Crystal & Symmetry & Theory & Result \\
\hline
Cs4Hf2OF12 & P1 & r2SCAN+rVV10 & volume of the unit cell 354.0 Å³; number of atoms in the cell 19 \\
CuCrO2 & R-3m & r2SCAN0 & unit cell volume (hexagonal axes, 12 atoms) 129.5 Å³ \\
Ba26YPO26 & Fm-3m & r2SCAN0 & unit-cell volume 4547 Å³; number of formula units Z 4 \\
Ga2In2AsSb3 & Cm & PET-OMat-S (machine-learned potential) & unit cell volume 504.7 Å³; number of formula units Z 2 \\
Mg2Cd2SeTe3 & Amm2 & r²SCAN & cell volume V 521.9 Å³; number of formula units Z 2; volume per atom 32.62 Å³ \\
L21 Co2FeAl & - & PBEsol & unit cell volume (16 atoms) 177.9 Å³ \\
InGaTe2 & I4/mcm & Hartree-Fock+SOC & unit-cell volume 615.1 Å³; number of atoms in the cell 16 \\
Nb2WO7F & Cmmm & r2SCAN+U & unit-cell volume 262.2 Å³; number of formula units Z 2 \\
Sc4SnS3 & Cmmm & PET-MAD-S 1.6 (machine-learned potential) & unit cell volume 312.8 Å³; number of atoms in the cell 16 \\
ordered LiCd0.5Zn0.5P & R3m & MACE-MPA-0 (machine-learned potential) & cell volume (hexagonal axes) 315.3 Å³; number of atoms in the cell 18; volume per atom 17.52 Å³ \\
RbNaCu2O4 & Pmmn & r2SCAN+rVV10 & cell volume 245.9 Å³; number of atoms in the cell 16 \\
BaPt2As & Fddd & r²SCAN & cell volume (Z = 8) 887.6 Å³; volume per atom 27.74 Å³ \\
NaCuF4 & P21/c & r²SCAN & volume of the conventional unit cell 146.4 Å³; number of atoms in the cell 12 \\
AgAu5Ga2 & I4/mmm & PBEsol & cell volume 268.2 Å³; number of formula units Z 2 \\
RhPd6Ag & C2/m & r²SCAN & unit-cell volume 242.1 Å³; number of atoms in the cell 16 \\
Ba2CaB2Se6 & C2/m & PBEsol & cell volume 583.7 Å³; number of formula units Z 2 \\
Hf2VAu & P4/mmm & PBEsol & conventional cell volume 71.80 Å³; number of formula units Z 1 \\
La3CuAl3Si2 & P-62m & LAK & unit-cell volume 204.1 Å³; number of formula units Z 1 \\
Li2CAs2 & I4/mmm & AM05 & conventional cell volume 268.2 Å³; number of atoms in the cell 10; volume per atom 26.82 Å³ \\
PbSiO3 & R32 & MACE-MPA-0 (machine-learned potential) & unit cell volume (hexagonal axes) 357.6 Å³; number of atoms in the cell 30 \\
Ca2V3O8 & C2/m & r2SCAN+U & unit cell volume (Z = 2) 313.0 Å³; volume per atom 12.04 Å³ \\
K2Na2SnO4 & C2/m & PET-OMat-S (machine-learned potential) & volume of the conventional unit cell 299.6 Å³; number of atoms in the cell 18 \\
In4Sb3As & P-43m & PET-OMat-S (machine-learned potential) & unit cell volume 278.0 Å³; number of formula units Z 1; volume per atom 34.75 Å³ \\
AgNb2O6 & Pbcn & r²SCAN & unit-cell volume (36 atoms) 445.7 Å³ \\